| Crystal | Symmetry | Functional | Remark | Result |
|---|---|---|---|---|
| HfVSi | Fmmm | GGA-PBEsol | doubtful: it relaxed to a cell whose proportions differ from the given one's by over 8% | volume of the unit cell 373.6 Å³; number of atoms in the cell 24 |
| Li2MgCdP2 | P-4m2 | GGA-PBEsol | - | volume of the unit cell 108.3 Å³; number of formula units Z 1; volume per atom 18.04 Å³ |
| PtSeTe | P63mc | rev-vdW-DF2 | - | volume of the unit cell (6 atoms) 138.8 Å³ |
| ordered In₀.₂₅Ga₀.₅Al₀.₂₅As | R3m, #160 | vdW-DF | - | volume of the unit cell (hexagonal axes, 24 atoms) 643.2 Å³ |
| Pd₂Sc₃Sn₄ | P-6, #174 | rev-vdW-DF2 | - | volume of the unit cell (9 atoms) 197.1 Å³ |
| oxygen | C2/m, #12 | PET-MAD-S 1.6+D3(BJ) (machine-learned potential) | - | volume of the unit cell (16 atoms) 193.1 Å³ |
| Al₅In₃Pt₆Si | R3, #146 | r2SCAN+SOC | - | volume of the unit cell (hexagonal axes) 771.3 Å³; number of atoms in the cell 45 |
| thallium selenite | P6₃, #173 | r2SCAN+rVV10 | - | volume of the unit cell 239.8 Å³; number of formula units Z 2; volume per atom 19.98 Å³ |
| Mo₂NiPt | Pmm2, #25 | r²SCAN | - | volume of the unit cell 56.54 Å³; number of atoms in the cell 4 |
| Ba₄STe₃ | Pm-3m, #221 | r²SCAN | - | volume of the unit cell 332.5 Å³; number of formula units Z 1 |
| GeO₈Ti₃ | Cmmm, #65 | rigid-ion Morse (force field) | - | volume of the unit cell 244.6 Å³; number of atoms in the cell 24 |
| ordered Cd₀.₆₂₅Mg₀.₃₇₅S₀.₈₇₅Te₀.₁₂₅ | Cm, #8 | r²SCAN | - | volume of the unit cell (32 atoms) 813.6 Å³; volume per atom 25.43 Å³ |